We ran r²SCAN on orthorhombic Y2CuInS4 (Cmcm) and found that its vibrational entropy (50 K) is 40.8 J/(mol K), its vibrational entropy (100 K) is 104.8 J/(mol K), its vibrational entropy (200 K) is 210.4 J/(mol K), its vibrational entropy (298 K) is 282.4 J/(mol K), its vibrational entropy (600 K) is 416.8 J/(mol K) and its vibrational entropy (1000 K) is 517.6 J/(mol K). We ran r²SCAN+rVV10 on trigonal ordered HfSe0.5S1.5 (P-3m1) and found that its vibrational entropy (50 K) is 12.0 J/(mol K), its vibrational entropy (100 K) is 32.1 J/(mol K), its vibrational entropy (200 K) is 68.7 J/(mol K), its vibrational entropy (298 K) is 94.8 J/(mol K), its vibrational entropy (600 K) is 144.9 J/(mol K) and its vibrational entropy (1000 K) is 182.4 J/(mol K). When monoclinic Ba3ZnIrO6 (C2/c) is calculated with r²SCAN, the vibrational entropy (50 K) is 33 J/(mol K), the vibrational entropy (100 K) is 98 J/(mol K), the vibrational entropy (200 K) is 213 J/(mol K), the vibrational entropy (298 K) is 301 J/(mol K), the vibrational entropy (600 K) is 476 J/(mol K) and the vibrational entropy (1000 K) is 613 J/(mol K). We ran r²SCAN+U+rVV10 on monoclinic Co(HSeO3)2·2H2O (P2_1/c) and found that its vibrational entropy (50 K) is 27 J/(mol K), its vibrational entropy (100 K) is 80 J/(mol K), its vibrational entropy (200 K) is 184 J/(mol K), its vibrational entropy (298 K) is 270 J/(mol K), its vibrational entropy (600 K) is 471 J/(mol K) and its vibrational entropy (1000 K) is 646 J/(mol K).